Computed values

Formula & Symmetry & System & Method & Remark & Result \\
\hline
SeOF$_{2}$ & P1 & - & rVV10 & - & min. optical phonon freq. at Γ (imag. as negative) 100.8 cm-1 \\
In2AlN3 & Cmc21 & N vacancy, site 8b at 0.15 0.18 0.6, in equilibrium with the phases into which the crystal would decompose & r2SCAN with HSE06 band edges & - & defect formation energy E^f for a mid-gap Fermi level 1.05 eV \\
Ca$_{2}$AgSbS$_{4}$ & Imma & Imma order with 62% unlike pairs & WC & doubtful: it includes the strain energy of another functional's geometry & ΔE relative to the P2/m configuration -20.36 meV/atom \\
BaSrCu$_{2}$ & P4/mmm & - & DFT (LDA) & - & near-Fermi-level density of states (DOS, window half-width ≈ 0.2 eV) 0.744 states/eV per atom; mean carrier speed at the Fermi energy 4.563 10⁵ m/s \\
ZrRuFeSn(110) surface & F-43m & 11.1 Å film & vdW-DF-cx & - & calculated bandgap energy 0.0 eV \\
HfMn$_{6}$Sn$_{6}$ & P6/mmm & dilute Se impurity & DFT-r2SCAN & it replaces Sn & enthalpy of solution at saturation 1.16 eV; solute relaxation volume 1.9 Å³ per solute atom \\
Zr$_{2}$CuSi$_{2}$ & C2/m & - & DFT-r2SCAN & - & ΔE$_{f}$ -0.8 eV per atom \\
Rh$_{3}$Te$_{8}$ & R-3 & - & r2SCAN+rVV10 & - & reflectivity (450 nm) 53 %; reflectivity (550 nm) 50 %; reflectivity (633 nm) 50 %; reflectivity (650 nm) 50 % \\
BaLa$_{2}$Cu & P4mm & - & optPBE-vdW & - & near-Fermi-level density of states (DOS, window half-width ≈ 0.2 eV) 1.329 states/eV per atom; mean carrier speed at the Fermi energy 2.804 10⁵ m/s \\
Pt$_{3}$B$_{8}$S$_{14}$ & P-3 & - & r2SCAN+rVV10 & - & magnetic moment per atom 0.0 μ_B/atom \\
Mg8RhIn2 & Immm & - & DFT-r2SCAN & - & EFG tensor eigenvalue V$_{zz}$ for Rh -4.44 ×10²¹ V/m²; EFG asymmetry parameter η at the Rh site 0.53; EFG tensor eigenvalue V$_{zz}$ for In -5.31 ×10²¹ V/m²; EFG asymmetry parameter η at the In site 0.08; In NQCC (absolute value) 99.2 MHz; highest nuclear quadrupole resonance frequency of indium 16.5 MHz \\
AgInW$_{2}$O$_{8}$ & P2/c & at 600 K & DFT-r2SCAN & - & 3rd-order/2nd-order force ratio in percent for thermal displacements with classical statistics 20; percentage contribution of four-phonon processes to the scattering of heat-carrying phonons 16; Wigner coherence term as a percentage of total κ$_{L}$ 38 \\
AgHg$_{2}$ScSe$_{4}$ & I-42m & on the lattice of AgHg2AlSe4 & DFT-HSE06 & - & calculated smallest valence-to-conduction band gap at the same k-point 1.585 eV \\
Tm$_{6}$SbO$_{12}$ & R-3 & - & DFT-HSE06 & 4f moments left out & maximum absolute local magnetic moment on O (atomic-sphere integration) 0.17 Bohr magnetons \\
corundum (Al$_{2}$O$_{3}$) & - & defect pair of fluorine on the oxygen site and hafnium on the aluminum site (F$_{\mathrm{O}}$–Hf$_{\mathrm{Al}}$) & DFT-HSE06 & some electrons of F_O–Hf_Al(-3) may be the host's own & μ$_{spin}$(q = -3) 1 Bohr magnetons \\
Sc$_{2}$Ag$_{3}$Sb$_{3}$ & Im-3m & - & r2SCAN+rVV10 & - & ΔE$_{f}$ -0.4 eV per atom \\